Calculated properties

Compound	Symmetry	Case	Method	Result
Pb4CdS3Se2	I4mm	-	MACE-MPA-0 (machine-learned potential)	lowest Γ-point phonon frequency excluding acoustic modes (imaginary reported as negative) -30.27 cm^-1
Hg3SSeTe	Cm	-	PBEsol	lowest Γ-point phonon frequency excluding acoustic modes (imaginary reported as negative) 20.24 cm^-1
Cu2ZnSnSeTe3	Cm	-	r2SCAN	lowest Γ-point phonon frequency excluding acoustic modes (imaginary reported as negative) 53.54 cm^-1
BaPbBr	R-3m	-	SevenNet-0+D3(BJ) (machine-learned potential)	lowest Γ-point phonon frequency excluding acoustic modes (imaginary reported as negative) 44.65 cm^-1
Ba2CuAg	R3m	-	PBEsol	lowest Γ-point phonon frequency excluding acoustic modes (imaginary reported as negative) 48.45 cm^-1; 300 K lattice-scattering resistivity in the basal plane 23.47 micro-ohm cm; phonon contribution to the c-axis resistivity at 300 K 31.46 micro-ohm cm; electron-phonon coupling constant λ 0.185; 300 K electron mean free path 13.93 nm
BaMgAlSn2	I-4m2	-	PET-MAD-S 1.6 (machine-learned potential)	lowest Γ-point phonon frequency excluding acoustic modes (imaginary reported as negative) 48.23 cm^-1
chalcopyrite MgSiAs2	-	+3.6% shear strain between [001] and [100]	PBEsol	lowest Γ-point phonon frequency excluding acoustic modes (imaginary reported as negative) 71.27 cm^-1
Li2MgZnSb2	P-4m2	-	BLYP	lowest Γ-point phonon frequency excluding acoustic modes (imaginary reported as negative) 59.93 cm^-1